crystal	space group	system	functional	remark	result
HfNbSiGe	P21/m	-	GGA-PBEsol	-	cell volume per atom 16.5 Å3/atom
Sr₂NiIrO₆	Fm3̄m	-	r2SCAN+U	-	formation enthalpy -2.00 eV/atom
NaAg₃ZrSe₃S	R3m	-	r2SCAN meta-GGA	-	hole effective mass (harmonic mean over directions) 0.681 m_e; Hill shear modulus 10.94 GPa; E_VRH 29.47 GPa; alloy formation enthalpy from the P4̄3m parent compounds NaAg₃ZrSe₄ and NaAg₃ZrS₄ -1.695 meV atom⁻¹; VRH Poisson's ratio 0.347; vL (polycrystal) 3.123 km/s
GeTe₂	I4̄2d	(100) surface plane, top layer half a layer of Ge, then 2 Te, from the bulk band edges	HSE06 hybrid DFT	-	VBM depth below vacuum 5.08 eV
Mg2Zn3Ga3	Pmmm	-	r2SCAN meta-GGA	-	second-order elastic constant C44 21.3 GPa; second-order elastic constant C55 14.9 GPa; second-order elastic constant C66 16.7 GPa
BaCa₂P₂	P3̄m1	-	r2SCAN+rVV10	-	vib. free energy (50 K) 31 meV atom⁻¹; vib. free energy (100 K) 27 meV atom⁻¹; vib. free energy (200 K) 8 meV atom⁻¹; vib. free energy (298 K) -22 meV atom⁻¹; vib. free energy (600 K) -156 meV atom⁻¹; vib. free energy (1000 K) -394 meV atom⁻¹
AgHP₂O₆	C2/c	-	r2SCAN+rVV10	-	m* of holes at 7° from the normal to (100) 2.5 m_e; hole mass along the b-axis 4.5 m_e; mh* (7° from c) 8.2 m_e
PaIr₃(110) (Pm3̄m) on top of Cu₂GeSe₃(010) (Cc)	-	-	r2SCAN+rVV10 with HSE06 band edges	this method failed a lab check: a barrier's change between two metals on one substrate	φBn -0.0289 eV; φBp 0.512 eV
MnSeO₄·5H₂O	P1̄	-	r2SCAN+U+rVV10	-	spontaneous magnetization 0.30 T
CaTiS₃	Pnma	hole-type charge carriers	HSE06 with spin–orbit coupling	-	(S²σ/τ)_max at T = 300 K subject to abs(S) ≥ 100 μV/K 4.0 ×10¹⁰ W/(m K² s); (S²σ/τ)_max at T = 600 K subject to abs(S) ≥ 100 μV/K 20 ×10¹⁰ W/(m K² s)
C₁₁H₁₀N₂O₃	P1̄	-	r2SCAN+rVV10	-	formation enthalpy -0.06 eV/atom
K2MnH5	P4/mmm	-	r2SCAN meta-GGA	-	max. atomic-sphere spin moment ms 2.83 μB